Computed values

cubic germanium telluride (100) covered by orthorhombic La$_{4}$O$_{4}$Se$_{3}$(100) / r2SCAN+rVV10 / work of separation: 0.502 J m-2 / minimum interfacial distance: 2.57 Å / interface dipole Δ: -1.23 eV
monoclinic manganese phosphorus trisulfide (001) covered by cubic strontium fluoride (111) / r2SCAN+rVV10 / work of separation: 0.220 J m-2 / minimum interfacial distance: 3.00 Å / interface dipole Δ: -0.113 eV
cubic boron phosphide (110) covered by Nowotny–Juza lithium zinc phosphide (110) / r2SCAN+rVV10 / work of separation: 1.03 J m-2 / minimum interfacial distance: 2.00 Å / interface dipole Δ: -1.69 eV
hexagonal gallium nitride (11$\bar{2}$0) covered by monoclinic HZO(10$\bar{2}$) [ferroelectric hafnia (210)] / r2SCAN+rVV10 / work of separation: 1.63 J m-2 / minimum interfacial distance: 1.91 Å / interface dipole Δ: -0.36 eV
P21/c La2Si2O7(011) on I41/a CaZnF4(001) / r2SCAN+rVV10 / work of separation: 1.28 J m-2 / minimum interfacial distance: 2.26 Å / interface dipole Δ: -3.02 eV
MAX-phase Ti$_{2}$GaN(0001) covered by NaCl-type terbium monotelluride (100), fit 2 / r2SCAN+rVV10 / work of separation: 2.23 J m-2 / minimum interfacial distance: 2.69 Å / contact potential V$_{c}$: -1.50 eV
P21/c La2Si2O7(011) on P4/nmm WO3(001) / r2SCAN+rVV10 / work of separation: 0.455 J m-2 / minimum interfacial distance: 2.51 Å / interface dipole Δ: -2.38 eV
Pm-3m NdHg(110) on Pm-3m AuZn(110) / r2SCAN+rVV10 / work of separation: 2.30 J m-2 / minimum interfacial distance: 2.81 Å / contact potential V$_{c}$: -1.55 eV
Pm-3m AuZn(100) on Fm-3m TaN(100) / r2SCAN+rVV10 / work of separation: 2.03 J m-2 / minimum interfacial distance: 2.05 Å / contact potential V$_{c}$: 0.689 eV
monoclinic bismuth scandate (010) covered by cubic barium stannate (110) / r2SCAN+rVV10 / work of separation: 2.79 J m-2 / minimum interfacial distance: 2.01 Å
indium(101) on WSi-terminated pentatungsten trisilicide (110) / r2SCAN+rVV10 / work of separation: 2.39 J m-2 / work of adhesion (capped at twice the metal surface energy): 1.03 J m-2 / wetting angle: 0 degrees / vertical distance across the interface: 2.27 Å
CuPd(110) on RuO2(100) (rutile structure) / r2SCAN+rVV10 / work of separation: 1.68 J m-2 / work of adhesion (capped at twice the metal surface energy): 1.68 J m-2 / wetting angle: 98 degrees / vertical distance across the interface: 1.54 Å
tetragonal thorium oxyselenide (001) covered by L21 Co$_{2}$MnSn(100) / r2SCAN+rVV10 (remark: this method failed a lab check: work of separation) / work of separation: 2.33 J m-2
cubic ScPt(110) covered by orthorhombic V$_{3}$B$_{4}$(001) / r2SCAN+rVV10 / work of separation: 3.39 J m-2 / minimum interfacial distance: 2.44 Å / contact potential V$_{c}$: 0.35 eV
Cu$_{3}$Au(111) on zinc blende-type silicon carbide (110) / r2SCAN+rVV10 (remark: this method failed its lab check) / work of separation: 2.66 J m-2 / work of adhesion (capped at twice the metal surface energy): 2.66 J m-2 / wetting angle: 51 degrees
orthorhombic magnesium silicon nitride (010) covered by hexagonal molybdenum disulfide (0001) / r2SCAN+rVV10 / work of separation: 0.38 J m-2 / minimum interfacial distance: 2.86 Å / interface dipole Δ: -0.02 eV